First-principles data

BaLaCuS<sub>3</sub> (Pnma)
functional: Meep, on r2SCAN with the gap of HSE06
wire-grid extinction ratio at 193 nm: 36.1 dB
wire-grid transmittance at 193 nm: 24 %

Ga<sub>2</sub>Ti<sub>2</sub>TaNbO<sub>12</sub> (Cmm2)
functional: Meep, on r2SCAN with the gap of HSE06
wire-grid extinction ratio at 193 nm: 37.2 dB
wire-grid transmittance at 193 nm: 28 %